| Formula | Symmetry | Case | Functional | Remark | Result |
|---|---|---|---|---|---|
| Ga3ZnIr4La2 | P-4m2 | - | DFT-r2SCAN | - | resistivity times mean free path along worst axis 29.8 ×10⁻¹⁶ Ω m² |
| SmCsSiS4 | P2_12_12_1 | aluminum dopant on a silicon site (Al_Si) | r2SCAN+rVV10 with HSE06 band edges | 4f levels left out | transition level above valence band (0/-1) 0.96 eV; transition level below conduction band (0/-1) 2.86 eV |
| Bi4FeAl7O18 | P2 | - | r2SCAN+U | - | energy above hull 7 meV/atom; density 6.22 g/cm³; formation energy with spin-orbit coupling -2.540 eV/atom |
| orthorhombic silicon diarsenide | Pbam | - | a fit to the RPA's screening (on r2SCAN's bands) | - | inverse range of the screening 1.20 Å⁻¹ |